Within r²SCAN+rVV10 with HSE06 band edges, P212121 As2O5(100) on I-42d ZnSnAs2(100) is found to have a valence offset (film less substrate) of -4.01 eV and a conduction offset (film less substrate) of -0.86 eV.

the cubic HfPdSn(110)/orthorhombic yttrium orthoaluminate (001) heterojunction was studied in r²SCAN+rVV10 with HSE06 band edges, where its valence offset (film less substrate) equals 4.04 eV and its conduction offset (film less substrate) equals -2.74 eV.

P-3m1 MgI2(0001) on Fm-3m Li2Se(111) was studied in r²SCAN+rVV10 with HSE06 band edges, where its valence offset (film less substrate) equals -2.12 eV and its conduction offset (film less substrate) equals -1.66 eV.

the zircon gadolinium vanadate (100)/rhombohedral indium monoselenide (0001) heterojunction was studied in r²SCAN+rVV10 with HSE06 band edges (remark: 4f levels left out), where its valence offset (film less substrate) equals -2.98 eV and its conduction offset (film less substrate) equals 0.35 eV.

Within r²SCAN+rVV10 with HSE06 band edges, the rhombohedral alumina(0001)/monoclinic ditellurium pentoxide (10-1) heterojunction is found to have a valence offset (film less substrate) of 0.253 eV and a conduction offset (film less substrate) of 5.11 eV.

the monoclinic lanthanum niobate (22-1)/orthorhombic yttrium fluoride (101) heterojunction was studied in r²SCAN+rVV10 with HSE06 band edges, where its valence offset (film less substrate) equals 2.94 eV and its conduction offset (film less substrate) equals -2.11 eV.

the cubic sodium fluoride (100)/tetragonal potassium tetrafluoroaluminate (001) heterojunction was studied in r²SCAN+rVV10 with HSE06 band edges, where its valence offset (film less substrate) equals 0.237 eV and its conduction offset (film less substrate) equals -0.625 eV.

P-4m2 InGaAs2(100) [zincblende (110)] on Fd-3m Ge(110) was studied in r²SCAN+rVV10 with HSE06 band edges (remark: not checked against measurements), where its valence offset (film less substrate) equals -0.44 eV and its conduction offset (film less substrate) equals -0.56 eV.

the cubic gallium nitride (110)/tetragonal tin dioxide (110) heterojunction was studied in r²SCAN+rVV10 with HSE06 band edges, where its valence offset (film less substrate) equals 2.21 eV and its conduction offset (film less substrate) equals 2.36 eV.

Pm-3m Sr3BiN(110) on I-42m NiSi3P4(102) was studied in r²SCAN+rVV10 with HSE06 band edges, where its valence offset (film less substrate) equals 0.467 eV and its conduction offset (film less substrate) equals 0.279 eV.

Within r²SCAN+rVV10 with HSE06 band edges, the trigonal SrZn2As2(0001)/rhombohedral Sb2Te2Se(0001) heterojunction is found to have a valence offset (film less substrate) of 0.538 eV and a conduction offset (film less substrate) of 1.42 eV.

Pnnm PtO2(110) on I-42m Cu2CdSnTe4(001) was studied in r²SCAN+rVV10 with HSE06 band edges, where its valence offset (film less substrate) equals -0.910 eV and its conduction offset (film less substrate) equals 0.691 eV.

Pn-3m Cu2O(111) on P-3m1 Ba5Nb4O15(0001) was studied in r²SCAN+rVV10 with HSE06 band edges, where its valence offset (film less substrate) equals 2.59 eV and its conduction offset (film less substrate) equals 0.436 eV.

Fm-3m K2Te(111) on P-3m1 CaCd2As2(0001) was studied in r²SCAN+rVV10 with HSE06 band edges, where its valence offset (film less substrate) equals -1.69 eV and its conduction offset (film less substrate) equals 0.189 eV.

Within r²SCAN+rVV10 with HSE06 band edges, the rhombohedral indium monoselenide (0001)/rhombohedral thallium(I) oxide (0001) heterojunction is found to have a valence offset (film less substrate) of -0.49 eV and a conduction offset (film less substrate) of -0.33 eV.

the cubic lutetium titanate (110)/cubic aluminum phosphide (110) heterojunction was studied in r²SCAN+rVV10 with HSE06 band edges, where its valence offset (film less substrate) equals -0.99 eV and its conduction offset (film less substrate) equals 1.01 eV.

Within DFT-HSE06, the cubic silicon(100)/tetragonal zinc tin phosphide (100) heterojunction, lattice match 3 (remark: this method missed its lab check) is found to have a valence offset (film less substrate) of -0.35 eV and a conduction offset (film less substrate) of -0.94 eV.

the zircon-type zirconium silicate (100)/cubic boron arsenide (111)B heterojunction was studied in r²SCAN+rVV10 with HSE06 band edges, where its valence offset (film less substrate) equals -4.94 eV and its conduction offset (film less substrate) equals -0.207 eV.

Within r²SCAN+rVV10 with HSE06 band edges, R-3 In6WO12(12-3-1) on R-3c CaCO3(21-34) is found to have a valence offset (film less substrate) of 0.0434 eV and a conduction offset (film less substrate) of -3.37 eV.

Within r²SCAN+rVV10 with HSE06 band edges, Fm-3m CaF2(111) on Cmcm BaPdS2(010) is found to have a valence offset (film less substrate) of -5.23 eV and a conduction offset (film less substrate) of 3.06 eV.

Within r²SCAN+rVV10 with HSE06 band edges, the tetragonal praseodymium oxychloride (001)/tetragonal Cu2CdSiTe4(001) heterojunction (remark: 4f levels left out) is found to have a valence offset (film less substrate) of -3.21 eV and a conduction offset (film less substrate) of 1.54 eV.

Within r²SCAN+rVV10 with HSE06 band edges, the cubic potassium selenide (111)/cubic barium oxide (100) heterojunction is found to have a valence offset (film less substrate) of 0.119 eV and a conduction offset (film less substrate) of -0.147 eV.

P63/mmc MoSe2(0001) on Fmmm Cs2P3(111) was studied in r²SCAN+rVV10 with HSE06 band edges, where its valence offset (film less substrate) equals -0.936 eV and its conduction offset (film less substrate) equals -0.923 eV.

I-42d ZnSnSb2(110) on I-42d CdSnAs2(110) was studied in r²SCAN+rVV10 (remark: not checked against measurements), where its valence offset (film less substrate) equals 0.58 eV and its conduction offset (film less substrate) equals 0.63 eV.